Simulation summary

ordered Si0.5Sn0.5 (space group P6_3/mmc); LAK; unit cell volume (4 atoms) 93.25 Å³
VAl (space group Cmmm); LAK; unit-cell volume 57.69 Å³; number of formula units Z 2; volume per atom 14.42 Å³
zinc-blende Si0.5Ge0.5; PBE; unit-cell volume (8 atoms) 176.8 Å³; volume per atom 22.10 Å³
NbB (niobium monoboride) (space group Fm-3m); r2SCAN; cell volume 97.92 Å³; number of formula units Z 4